Task: estimate the r2SCAN+rVV10 result for a WSTe/Mo0.75W0.25Te2 van der Waals heterostructure.
Answer: binding energy 17.7 meV/Å², spacing 3.94 Å and interface dipole -0.0665 eV

Task: estimate the r2SCAN+rVV10 result for an In2Se3-oct/MoSe2 van der Waals heterostructure.
Answer: binding energy 15.4 meV/Å², spacing 3.46 Å and interface dipole 0.176 eV

Task: estimate the r2SCAN+rVV10 result for TiNBr on Bi2Te2S (remark: unreliable, as it has next to no gap).
Answer: binding energy 11.73 meV/Å² and spacing 3.621 Å

Q: What does r2SCAN+rVV10 give for BiTeCl on PtSe2?
A: The binding energy is 11.0 meV/Å², the spacing is 3.37 Å and the interface dipole is 0.00921 eV.

Task: estimate the r2SCAN+rVV10 result for a PbFI/SnS2 van der Waals heterostructure.
Answer: binding energy 10.7 meV/Å², spacing 3.58 Å and interface dipole -0.0183 eV

Task: estimate the r2SCAN+rVV10 result for TiNBr on ZrNBr.
Answer: binding energy 12.12 meV/Å², spacing 3.472 Å and interface dipole 0.017 eV

Q: What does r2SCAN+rVV10 give for a WSe2/TiNBr van der Waals heterostructure (remark: unreliable, as it has next to no gap)?
A: The binding energy is 13.51 meV/Å², the spacing is 3.523 Å and the interface dipole is -0.049 eV.

Task: estimate the r2SCAN+rVV10 result for a MoSe2/ZrNI van der Waals heterostructure.
Answer: binding energy 15.9 meV/Å², spacing 3.68 Å and interface dipole 0.0750 eV

Q: What does r2SCAN+rVV10 give for a PtSSe/HfS2 van der Waals heterostructure?
A: The binding energy is 14.4 meV/Å², the spacing is 3.39 Å and the interface dipole is -0.0628 eV.

Q: What does r2SCAN+rVV10 give for HfS2 on CdPSe3?
A: The binding energy is 13.24 meV/Å², the spacing is 3.408 Å and the interface dipole is 0.085 eV.

Q: What does r2SCAN+rVV10 give for an antimonene/HfSe2 van der Waals heterostructure?
A: The binding energy is 12.9 meV/Å², the spacing is 3.58 Å and the interface dipole is -0.135 eV.

Task: estimate the r2SCAN+rVV10 result for a MoSeS/WSeS van der Waals heterostructure.
Answer: binding energy 17.54 meV/Å², spacing 3.376 Å and interface dipole 0.049 eV

Task: estimate the r2SCAN+rVV10 result for a phosphorene/GeSe van der Waals heterostructure.
Answer: binding energy 20.7 meV/Å², spacing 3.34 Å and interface dipole 0.0411 eV

Q: What does r2SCAN+rVV10 give for a MoSeTe/PtSe2 van der Waals heterostructure?
A: The binding energy is 16.22 meV/Å², the spacing is 3.681 Å and the interface dipole is -0.208 eV.

Q: What does r2SCAN+rVV10 give for a GeI2/BiTeBr van der Waals heterostructure?
A: The binding energy is 9.49 meV/Å² and the spacing is 3.562 Å.

Q: What does r2SCAN+rVV10 give for a ZrNI/ZrSSe van der Waals heterostructure?
A: The binding energy is 14.34 meV/Å², the spacing is 3.617 Å and the interface dipole is -0.127 eV.

Task: estimate the r2SCAN+rVV10 result for WTeSe on MgAl2Se4.
Answer: binding energy 14.33 meV/Å², spacing 3.563 Å and interface dipole 0.081 eV

Task: estimate the r2SCAN+rVV10 result for a GaSe/HfNBr van der Waals heterostructure.
Answer: binding energy 12.90 meV/Å², spacing 3.633 Å and interface dipole 0.044 eV